Compound	Symmetry	Method	Result
Mg8Hg8Zn16OS31	No. 8	r2SCANh	unit cell volume 2739 Å³; number of formula units Z 2; volume per atom 21.40 Å³
Zn6SSe5	P3m1	DFT-PBEsol	unit cell volume (12 atoms) 262.6 Å³; volume per atom 21.88 Å³
Sn6S2PoTe3	No. 12	PET-MAD-S 1.6 (machine-learned potential)	unit cell volume (24 atoms) 736.7 Å³
CaMg2Bi2	No. 164	r2SCAN+rVV10	unit cell volume 148.2 Å³; number of formula units Z 1
ZnO	No. 129	DFT (LDA)	unit cell volume 47.86 Å³; number of atoms in the cell 4
GaAl2PAs2	No. 44	GFN1-xTB (tight binding)	unit cell volume (12 atoms) 264.7 Å³; volume per atom 22.06 Å³
BaLaPd2	No. 123	WC	unit cell volume 102.7 Å³; number of atoms in the cell 4; volume per atom 25.69 Å³
Ta2NbWO8	No. 44	DFT-PBEsol	unit cell volume 276.3 Å³; number of formula units Z 2
BaPuO3	Pm-3m	SevenNet-0 (machine-learned potential)	unit cell volume (5 atoms) 86.04 Å³; volume per atom 17.21 Å³
La2O3	No. 60	PET-OMAD-S (machine-learned potential)	unit cell volume 343.9 Å³; number of atoms in the cell 20
HgCdAsI	No. 33	r2SCAN+rVV10	unit cell volume (Z = 4) 539.7 Å³
FeCr2Se4	No. 12	DFT (LDA)	unit cell volume (Z = 2) 209.1 Å³
Ni6Ir2Ge	No. 2	DFT-r2SCAN	unit cell volume (18 atoms) 211.5 Å³; volume per atom 11.75 Å³
BaSr2Tl3S3Cl3	Cm	rVV10	unit cell volume (24 atoms) 761.1 Å³
SiC3	No. 115	GFN1-xTB (tight binding)	unit cell volume (4 atoms) 32.83 Å³
NbWCo4	F-43m	PET-OMat-S (machine-learned potential)	unit cell volume (Z = 4) 295.9 Å³; volume per atom 12.33 Å³
Ag2RhBr6	No. 162	r2SCAN+D3(BJ)	unit cell volume 239.7 Å³; number of atoms in the cell 9
Ag2GaSnTe4	No. 42	r2SCAN+rVV10	unit cell volume 1037 Å³; number of atoms in the cell 32; volume per atom 32.42 Å³
K4MgP14	No. 1	DFT-r2SCAN	unit cell volume (Z = 1) 530.7 Å³
SnPbSi2	No. 156	PET-OMAD-S (machine-learned potential)	unit cell volume (Z = 1) 112.6 Å³
HfAg2In	P2/m	vdW-DF	unit cell volume (Z = 1) 85.66 Å³
Ba2Zn2O2SeTe	No. 156	DFT-PBEsol	unit cell volume 189.4 Å³; number of formula units Z 1
MgCd2Sn2Te5	I-4m2	HISS	unit cell volume (20 atoms) 766.7 Å³
epsilon-Ag3Sn	Pmmn	DFT (LDA)	unit cell volume 140.3 Å³; number of formula units Z 2
ordered MgS0.8Te0.2	No. 160	MACE-MPA-0 (machine-learned potential)	unit cell volume (hexagonal axes) 759.5 Å³; number of atoms in the cell 30
HfNbO4	Cmmm	DFT-r2SCAN	unit cell volume 146.8 Å³; number of formula units Z 2; volume per atom 12.23 Å³
Al3BS6	No. 8	DFT-r2SCAN	unit cell volume (Z = 2) 458.4 Å³
CaTi2Ir2	No. 139	SevenNet-l3i5 (machine-learned potential)	unit cell volume 198.1 Å³; number of formula units Z 2
NbNi3	No. 221	DFT-r2SCAN	unit cell volume 48.66 Å³; number of atoms in the cell 4
CaZn2As2	No. 164	DFT-PBE	unit cell volume (Z = 1) 107.0 Å³; volume per atom 21.40 Å³
BeZn2P2	No. 137	DFT-r2SCAN	unit cell volume 161.8 Å³; number of atoms in the cell 10; volume per atom 16.18 Å³
FeB-type ThSi	-	DFT-HSE06	unit cell volume 193.6 Å³; number of atoms in the cell 8